DFT results

Formula; Space group; Theory; Remark; Result
TiOHCl; Pmm2; DFT-r2SCAN; doubtful; unit-cell volume (Z = 1) 52.00 Å³
AgNCO; Cmcm; MACE-MPA-0+D3(BJ) (machine-learned potential); -; "conventional cell volume 248.5 Å³; number of atoms in the cell 16"
ZnHfO2F2; P2/c; r2SCAN+rVV10; -; "volume of the conventional unit cell (12 atoms) 144.0 Å³; volume per atom 12.00 Å³"
cristobalite-like GeSe2; I-42d; DFT-PBEsol; -; "volume of the unit cell 320.0 Å³; number of atoms in the cell 12"